Computed values

- K4SiGeAs4 (I222): r²SCAN volume of the conventional unit cell (20 atoms) 605.1 Å³
- VAl (No. 51): PBEsol volume of the unit cell 55.75 Å³, number of atoms in the cell 4
- LiSc2Ti2N5 (P41): HSE06 unit cell volume (40 atoms) 406.4 Å³, volume per atom 10.16 Å³
- TiMnRhPb (No. 216): optB88-vdW conventional cell volume 250.3 Å³, number of atoms in the cell 16
- Mg8TiSi3O16 (Pm): r²SCAN unit cell volume (Z = 1) 293.9 Å³, volume per atom 10.50 Å³
- Fe₃Cd₂ (No. 166): r²SCAN cell volume (hexagonal axes) 477.6 Å³, number of formula units Z 6
- rhombohedral GeTe: r²SCAN unit-cell volume (hexagonal axes, Z = 3) 165.8 Å³
- CdIn2Se4 (Aem2): PBEsol conventional cell volume (Z = 4) 785.6 Å³, volume per atom 28.06 Å³
- hexagonal β-CuCNS: PET-OMat-S (machine-learned potential) unit cell volume 140.4 Å³, number of atoms in the cell 8
- Pd₂TiIn (No. 225): HSE06+D3 conventional cell volume 249.3 Å³, number of atoms in the cell 16
- VNb₃CN₃ (No. 156): vdW-DF2 conventional cell volume (Z = 1) 89.65 Å³
- Ba₂Cd₂Cu₄ZnHg (No. 21): r²SCAN volume of the conventional unit cell 448.6 Å³, number of atoms in the cell 20, volume per atom 22.43 Å³
- Hf₂TaInC₂ (No. 194): r²SCAN unit cell volume 183.0 Å³, number of atoms in the cell 12, volume per atom 15.25 Å³
- CdIn2Te4 (I4/m): HSE06 unit cell volume 513.4 Å³, number of formula units Z 2, volume per atom 36.67 Å³
- TeO2F2 (I41md): r²SCAN cell volume V (Z = 4) 243.6 Å³, volume per atom 12.18 Å³
- FePt2Ni (P4/mmm): r²SCAN cell volume 54.12 Å³, number of atoms in the cell 4
- CsBe₄As₃ (No. 123): PBEsol conventional cell volume (Z = 1) 147.0 Å³
- MgZn2O3 (Cmc21): SevenNet-0 (machine-learned potential) conventional cell volume (Z = 4) 296.5 Å³, volume per atom 12.35 Å³
- SrAl2HfO6 (P4/mmm): r2SCAN+rVV10 cell volume (10 atoms) 98.86 Å³, volume per atom 9.886 Å³
- Ti2Ni2In (P42/mnm): PET-OMAD-S (machine-learned potential) unit cell volume 289.1 Å³, number of atoms in the cell 20
- CsRbSnO₂ (No. 11): r2SCAN+rVV10 conventional cell volume 258.0 Å³, number of formula units Z 2
- L12 Ti₃Al (No. 221): PET-OMAD-S (machine-learned potential) volume of the conventional unit cell 64.41 Å³, number of atoms in the cell 4
- Hf₂CN (No. 123): PBEsol unit-cell volume 47.04 Å³, number of atoms in the cell 4
- Pt₂B (No. 194): LDA unit cell volume 73.78 Å³, number of atoms in the cell 6